Simulation summary

beta-SnB4O7, vacancy on the O sublattice, at (0.14, 0.73, 0.77) on the 4b Wyckoff position
functional: HSE
remark: further charges may be stable
(2+/0) CTL above the VBM: 2.28 eV
(2+/0) CTL below the CBM: 2.52 eV

Pd6Sr2SiP (No. 166)
functional: r²SCAN
real part of the dielectric function at 633 nm: 2.8
optical dielectric constant (imaginary part, 633 nm): 15

Pd6Ni2Mn (No. 12)
functional: r²SCAN
Drude plasma frequency: 4.44 eV
Fermi velocity vF (rms): 4.47 ×10⁵ m/s
ρ0λ product: 14.6 ×10⁻¹⁶ Ω m²
min. plasma freq.: 4.32 eV
ħω_p (max): 4.67 eV
ρ × λ (best axis): 13.6 ×10⁻¹⁶ Ω m²

GaTa2C MAX phase (No. 194), Ga 2p core level, reference: gallium, in space group 64
functional: r²SCAN
BE relative to EF: 1116.34 eV
binding energy shift ΔEB: -0.06 eV
initial-state term of the binding energy shift ΔEB: -0.17 eV
relaxation contribution to the binding energy shift: 0.11 eV

Cs2NaCoH6 (P-3m1)
functional: r2SCAN shifted to the HSE06 gap
static index of refraction (electronic only): 1.68
ε_inf: 2.81
refractive index at a wavelength of 589 nm: 1.71
long-wavelength Δn: 0.019
589 nm birefringence: 0.020
νd: 31

Ra(111) on monoclinic MoTe2(001)
functional: r2SCAN+rVV10
ideal work of separation (W_sep): 1.06 J/m2
smallest cross-interface atomic separation: 3.33 angstrom
Φ(Ra) − Φ(MoTe2): -2.49 eV

NbVP (Pnma), neutral Nb vacancy, Nb-rich
functional: r²SCAN
defect formation energy without geometry optimisation: 2.39 eV

CaP2O6 (No. 9), Mg dopant on a Ca site, Wyckoff site 4a, (x, y, z) = (-0.0, 0.43, 0.51), atomic chemical potentials minimizing the defect formation energy
functional: r2SCAN with HSE06 band edges
defect formation energy ΔHD,q (q = 0, EF = EV): 0.81 eV
defect formation energy ΔHD,q (q = -2, EF = EV): 13.16 eV

Cs2PtICl3 (Amm2)
functional: r2SCAN+rVV10
nearest-neighbour Pt–Cl distance: 2.31 angstrom
nearest-neighbour Pt–I distance: 2.60 angstrom
nearest-neighbour Cs–Cl distance: 3.47 angstrom

TlAgPb2Cl6 (R3)
functional: r2SCAN shifted to the HSE06 gap + spin-orbit coupling
static index of refraction (electronic only): 2.06
ε_inf: 4.25
refractive index at a wavelength of 589 nm: 2.16
long-wavelength Δn: 0.045
589 nm birefringence: 0.053
νd: 14

BeSr3O4(100) surface (No. 57)
functional: r2SCAN+rVV10
surface ionization energy: 4.51 eV

Rh2Ni3La(110) surface (No. 65)
functional: the study of adsorption in HSE06+D4 (starting from r2SCAN's structures)
ΔE_ads of O (HSE06-D4): -0.97 eV

VRu2Si (No. 225), double counting: fixed, bands: pbesol, kelvin: 600
functional: PBEsol+DMFT at 600 K with a fixed double counting
relative DMFT spectral weight of the magnetic ions at the poorer gap edge (taken as 0 for no gap or a gap set by a wide band): 0.00 %

Cu3NbS4(100)/Bi2TeO6(010) stack
functional: r2SCAN+rVV10 with HSE06 band edges
VBO (Cu3NbS4 − Bi2TeO6): 1.31 eV
CBO (Cu3NbS4 − Bi2TeO6): 0.922 eV

SnPb3S3Te (No. 38)
functional: SCAN+rVV10
remark: doubtful: it includes the strain energy of another functional's geometry
E_form: -0.48 eV atom⁻¹

Rb4Sr4AsPBi2 (No. 107)
functional: GGA-PBEsol
remark: without LO-TO splitting
highest Γ-point phonon frequency: 188 1/cm

AlTh2C (No. 194)
functional: r²SCAN
density: 8.58 g cm⁻³
E_compound − E_competing phases: 187 meV atom⁻¹
cohesive energy: 6.00 eV atom⁻¹
total density of states (TDOS) at EF: 0.83 per eV per atom

CdSrRbCl5 (No. 15)
functional: HSE
computed band gap Eg: 5.51 eV

Ag4Au4Sn (I4/mmm)
functional: r²SCAN
stiffness matrix element C11: 136 GPa
stiffness matrix element C12: 95.3 GPa
stiffness matrix element C13: 110 GPa
stiffness matrix element C33: 135 GPa
stiffness matrix element C44: 36.0 GPa
stiffness matrix element C66: 16.9 GPa

Sr2SmSbO6 (P21/c)
functional: r²SCAN
vibrational free energy at 50 K: 56 meV atom⁻¹
vibrational free energy at 100 K: 54 meV atom⁻¹
vibrational free energy at 200 K: 42 meV atom⁻¹
vibrational free energy at 298 K: 22 meV atom⁻¹
vibrational free energy at 600 K: -78 meV atom⁻¹
vibrational free energy at 1000 K: -267 meV atom⁻¹

TiP3O9 (No. 9)
functional: HSE
maximum absolute local magnetic moment on Ti (atomic-sphere integration): 0.73 μB

Y3RhPt2Zn2In (Amm2)
functional: r²SCAN
4d-projected local density of states at the Fermi level per eV per yttrium atom: 0.99
4d-projected local density of states at the Fermi level per eV per rhodium atom: 0.57
5d-projected local density of states at the Fermi level per eV per platinum atom: 0.19
3d-projected local density of states at the Fermi level per eV per zinc atom: 0.010
5s-projected local density of states at the Fermi level per eV per indium atom: 0.047
5p-projected local density of states at the Fermi level per eV per indium atom: 0.92

α-O, pressure: 3 GPa
functional: HISS
average electron effective mass: 1.46 m_0

Fe2La2C3 (No. 12)
functional: r2SCAN + spin-orbit coupling
magnetocrystalline anisotropy coefficient: 0.54 MJ/m³
magneto-crystalline anisotropy energy E_MCA: 0.18 meV per magnetic atom